Simulation summary

compound	symmetry	theory	remark	result
PrNi2Bi2	P4/nmm	r²SCAN+rVV10	-	elongation of the equilibrium morphology 1.07; flatness of the Wulff polyhedron 1; dominant facet family's share of the equilibrium crystal shape (ECS) area 41 %; area-weighted mean surface energy from the Wulff construction 0.93 J m⁻²; formation energy of a 5 nm nanoparticle -0.236 eV atom⁻¹; Wulff shape sphericity Ψ 0.97
ZrTaC2	P63/mmc	r2SCAN	-	elongation of the equilibrium morphology 1.17; flatness of the Wulff polyhedron 1; dominant facet family's share of the equilibrium crystal shape (ECS) area 36 %; area-weighted mean surface energy from the Wulff construction 2.50 J m⁻²; formation energy of a 5 nm nanoparticle -0.569 eV atom⁻¹; Wulff shape sphericity Ψ 0.95
alpha-gallia	R-3c	r²SCAN+U	with most of the surface rearranged	elongation of the equilibrium morphology 1; flatness of the Wulff polyhedron 1.15; area-weighted mean surface energy from the Wulff construction 1.43 J m⁻²; formation energy of a 5 nm nanoparticle -2.048 eV atom⁻¹; Wulff shape sphericity Ψ 0.94
Mg2ZnO3	P-3m1	r²SCAN+U	-	elongation of the equilibrium morphology 1; flatness of the Wulff polyhedron 1; dominant facet family's share of the equilibrium crystal shape (ECS) area 100 %; area-weighted mean surface energy from the Wulff construction 1.00 J m⁻²; formation energy of a 5 nm nanoparticle -2.480 eV atom⁻¹; Wulff shape sphericity Ψ 0.806
TaRhSi	Pnma	r2SCAN	-	elongation of the equilibrium morphology 1.01; flatness of the Wulff polyhedron 1.03; dominant facet family's share of the equilibrium crystal shape (ECS) area 41 %; area-weighted mean surface energy from the Wulff construction 2.586 J m⁻²; formation energy of a 5 nm nanoparticle -0.594 eV atom⁻¹; Wulff shape sphericity Ψ 0.95
La2Ti3O9	C2/m	r2SCAN	with most of the surface rearranged	elongation of the equilibrium morphology 1.09; flatness of the Wulff polyhedron 1.1; dominant facet family's share of the equilibrium crystal shape (ECS) area 27 %; area-weighted mean surface energy from the Wulff construction 1.13 J m⁻²; formation energy of a 5 nm nanoparticle -3.430 eV atom⁻¹
W3Mn3B4	Amm2	r2SCAN	-	elongation of the equilibrium morphology 1.02; flatness of the Wulff polyhedron 1.09; area-weighted mean surface energy from the Wulff construction 3.091 J m⁻²; formation energy of a 5 nm nanoparticle -0.153 eV atom⁻¹
Sr2SeS	R-3m	r2SCAN	-	elongation of the equilibrium morphology 1; flatness of the Wulff polyhedron 1; dominant facet family's share of the equilibrium crystal shape (ECS) area 100 %; area-weighted mean surface energy from the Wulff construction 0.43 J m⁻²; Wulff shape sphericity Ψ 0.81
Nb5Se2	I4/mmm	r²SCAN+D4	-	elongation of the equilibrium morphology 1; flatness of the Wulff polyhedron 7.13; dominant facet family's share of the equilibrium crystal shape (ECS) area 79 %; area-weighted mean surface energy from the Wulff construction 0.49 J m⁻²; formation energy of a 5 nm nanoparticle -0.398 eV atom⁻¹; Wulff shape sphericity Ψ 0.53
Al2HfO5	Cmcm	r2SCAN	-	elongation of the equilibrium morphology 1.07; flatness of the Wulff polyhedron 1.16; dominant facet family's share of the equilibrium crystal shape (ECS) area 65 %; area-weighted mean surface energy from the Wulff construction 1.16 J m⁻²; formation energy of a 5 nm nanoparticle -3.283 eV atom⁻¹; Wulff shape sphericity Ψ 0.845